When SrEuMg2Bi4 (space group Cmcm) is calculated with PBEsol, the longitudinal speed of sound in a polycrystal is 2.880 km/s, the transverse speed of sound in a polycrystal is 1.671 km/s and the elastic Debye temperature is 178.1 K.